Computed values

formula & symmetry & functional & result \\
\hline
RbLiSe & No. 129 & rev-vdW-DF2 & cell volume V (Z = 2) 157.3 Å³; volume per atom 26.22 Å³ \\
ordered Si$_{0.375}$Ge$_{0.625}$ & No. 8 & PET-MAD-S 1.6 (machine-learned potential) & cell volume V 348.0 Å³; number of atoms in the cell 16 \\
In2Ga2Al2PN5 & C2 & DFT (r2SCAN) & cell volume V (Z = 4) 654.3 Å³ \\
HfZr$_2$SiC$_4$ & No. 156 & PET-OMAD-S (machine-learned potential) & cell volume V 116.8 Å³; number of atoms in the cell 8 \\